## Cs3Sm3ZrS8 [R-3m]
r2SCAN+rVV10 results
unit cell volume (hexagonal axes): 1379 Å³
number of formula units Z: 3

## Zr4CoNi3Si4 [Pm]
MS2 results
unit cell volume (12 atoms): 175.7 Å³

## BaCdOSe [Pm]
MACE-MPA-0 (machine-learned potential) results
unit cell volume: 405.6 Å³
number of formula units Z: 4

## Ta3Nb [Fm-3m]
GGA-PBE results
cell volume V: 291.9 Å³
number of formula units Z: 4
volume per atom: 18.24 Å³

## Ag4TeO5 [I4/m]
PET-OMAD-S (machine-learned potential) results
conventional cell volume: 272.6 Å³
number of atoms in the cell: 20

## Sr3AsClBr2 [P4/mmm]
GGA-PBEsol results
unit cell volume: 230.9 Å³
number of atoms in the cell: 7
volume per atom: 32.99 Å³

## NbMoN2 [P-3m1]
LDA results
cell volume (Z = 1): 40.33 Å³

## PtRhCuAl [P42/mmc]
optB88-vdW results
unit-cell volume (Z = 2): 109.4 Å³

## Cu2CdGeS4 [I-42m]
HSEsol results
cell volume V: 310.1 Å³
number of atoms in the cell: 16

## CdHg3Te4 [R3m]
Stillinger-Weber (force field) results
conventional cell volume (hexagonal axes): 810.5 Å³
number of atoms in the cell: 24

## α-quartz GeO2 [P3221]
GGA-PBE results
unit-cell volume (9 atoms): 129.6 Å³

## YOBr [C2/m]
r²SCAN results
unit-cell volume (24 atoms): 535.9 Å³
volume per atom: 22.33 Å³